Calculated properties

[r2SCAN meta-GGA] a-Al2O3 covered by Re3Ir (remark: a learned potential made the glass): work function of the parted electrode = 4.716 eV, unrelaxed work of separation = 1.739 J/m²
[r2SCAN meta-GGA] a-ZrO2 covered by FeZn (remark: a learned potential made the glass): work function of the parted electrode = 4.078 eV, unrelaxed work of separation = 0.944 J/m²
[r2SCAN meta-GGA] a-Al2O3 covered by Zr3Mo (remark: a learned potential made the glass): work function of the parted electrode = 3.419 eV, unrelaxed work of separation = 3.084 J/m²
[r2SCAN meta-GGA] a-HfO2 covered by crystalline Zr3Hf, with 2 O/nm² at the interface (remark: a learned potential made the glass): work function of the parted electrode = 3.729 eV, unrelaxed work of separation = 3.626 J/m²
[r2SCAN meta-GGA] a-HfO2 covered by Mg3Hf (remark: a learned potential made the glass): work function of the parted electrode = 3.450 eV
[r2SCAN meta-GGA] a-HfSiO4 covered by Cr (remark: a learned potential made the glass): work function of the parted electrode = 3.985 eV, unrelaxed work of separation = 1.827 J/m²
[r2SCAN meta-GGA] a-HfO2 covered by crystalline Mo3Pt, with 4.5 O/nm² at the interface (remark: a learned potential made the glass): work function of the parted electrode = 5.352 eV, unrelaxed work of separation = 2.647 J/m²
[r2SCAN meta-GGA] a-Al2O3 covered by HfIr (remark: a learned potential made the glass): work function of the parted electrode = 3.49 eV, unrelaxed work of separation = 3.32 J/m²
[r2SCAN meta-GGA] a-HfO2 covered by crystalline WZrN2, with 7 O/nm² at the interface (remark: a learned potential made the glass): work function of the parted electrode = 5.224 eV
[r2SCAN meta-GGA] a-ZrO2 covered by largely disordered Hf3Pt (remark: a learned potential made the glass): work function of the parted electrode = 3.644 eV, unrelaxed work of separation = 4.575 J/m²
[r2SCAN meta-GGA] a-ZrO2 covered by crystalline ReZr, with 2 O/nm² at the interface (remark: a learned potential made the glass): work function of the parted electrode = 3.733 eV, unrelaxed work of separation = 4.449 J/m²
[r2SCAN meta-GGA] a-Al2O3 covered by crystalline Os3Nb (remark: a learned potential made the glass): work function of the parted electrode = 4.565 eV, unrelaxed work of separation = 2.278 J/m²
[r2SCAN meta-GGA] a-ZrO2 covered by ReY (remark: a learned potential made the glass): work function of the parted electrode = 3.115 eV, unrelaxed work of separation = 3.695 J/m²
[r2SCAN meta-GGA] a-HfO2 covered by Zr3La (remark: a learned potential made the glass): work function of the parted electrode = 2.794 eV, unrelaxed work of separation = 3.034 J/m²
[r2SCAN meta-GGA] Pt3Fe on amorphous Al2O3 (remark: a learned potential made the glass): work function of the parted electrode = 5.21 eV, unrelaxed work of separation = 1.42 J/m²
[r2SCAN meta-GGA] a-ZrO2 covered by crystalline Ir, with 7 O/nm² at the interface (remark: a learned potential made the glass): work function of the parted electrode = 6.824 eV, unrelaxed work of separation = 2.184 J/m²